Calculated properties

| crystal | space group | method | remark | result |
|---|---|---|---|---|
| GaNiFeMn | F-43m, No. 216 | HSE | - | magnetic moment 6.24 μB/formula unit |
| YI | P-6m2, No. 187 | r²SCAN+rVV10 | - | magnetic moment per formula unit 0.00 μB |
| Zr2Si2TeS | P4mm, No. 99 | r²SCAN+rVV10 | - | net magnetic moment 0.00 μB/formula unit |
| PrEuTiO4 | Pc | r²SCAN+U | 4f moments left out; the magnetic order is undecided | magnetic moment 6.94 μB per formula unit |
| MgGe2S2 | P-3m1, No. 164 | r²SCAN | - | total spin moment 0.00 μB/formula unit |
| NaCl-type ScS | - | r²SCAN | - | magnetic moment 0.00 μB per formula unit |
| NaMg2Al6VSi6O31B3H3 | Cm, No. 8 | r²SCAN | the magnetic order is undecided | total moment μ_tot 2.00 μB per formula unit |
| MnNiZn6 | I4/mmm | MGGAC | - | magnetic moment 0.00 μB per formula unit |